{"formula": "hexagonal AlN(0001)B with an orthorhombic PtSi(100) overlayer, fit 3", "xc": "r²SCAN+rVV10", "shortest distance across [Å]": 1.76, "interface dipole [eV]": 1.95}
{"formula": "P4/mmm Sr2Nb5O9(001) on Pnma BaCu2Se2(100)", "xc": "r²SCAN+rVV10", "shortest distance across [Å]": 1.85, "interface dipole [eV]": -2.72}
{"formula": "trirutile MgTa2O6(101) with an orthorhombic YSi(010) overlayer", "xc": "r²SCAN+rVV10", "shortest distance across [Å]": 2.12, "interface dipole [eV]": -1.43}
{"formula": "monoclinic Te2O5(100) with a fcc Au(110) overlayer, fit 4", "xc": "r²SCAN+rVV10", "shortest distance across [Å]": 2.07, "interface dipole [eV]": -2.30}